Computed values

At the r²SCAN + spin-orbit coupling level, Fe5Zn3 (space group Cmmm) shows a spin magnetization of 1.51 T.
At the r²SCAN+U+rVV10 level, KMnFe2Br8 (space group P1) shows an electron mass 7° off the [1−10] direction of 2.4 m₀ and an electron mass 7° off the [110] direction of 16 m₀.
According to r2SCAN, Ag2GeTe2S (space group Cmc2_1) (at 3 GPa) has a lowest Γ-point phonon frequency excluding acoustic modes (imaginary reported as negative) of 18.19 cm-1.
According to r²SCAN+rVV10, La4Rh2I (space group R-3m) has a 5d-projected local density of states at the Fermi level per eV per lanthanum atom of 1.02, a 4f-projected local density of states at the Fermi level per eV per lanthanum atom of 0.10, a 4d-projected local density of states at the Fermi level per eV per rhodium atom of 0.094 and a 5p-projected local density of states at the Fermi level per eV per iodine atom of 0.050.